First-principles data

Calculations on a (110)-oriented slab of nickel silver silicide (Ni₂AgSi) (thickness t ≈ 8 Å (ordered-cell indices), Au substitution at the outermost Ag sites) with r²SCAN yield a work function of 4.82 eV.